{"formula": "C₂MoY", "sg": "No. 62", "xc": "r2SCAN+rVV10", "magnetic moment per formula unit [μB]": 0.00}
{"formula": "Mn₃Sn₂", "sg": "No. 62", "xc": "r²SCAN", "remark": "the magnetic order is undecided", "net magnetic moment [μB/formula unit]": 10.61}
{"formula": "CoMnPtRu", "sg": "No. 99", "xc": "PBE", "remark": "not the ground state", "magnetic moment [μB per formula unit]": 4.64}
{"formula": "Co₃Sb₄", "sg": "No. 12", "xc": "r2SCAN+rVV10", "remark": "the magnetic order is undecided", "net moment [μB/formula unit]": 0.24}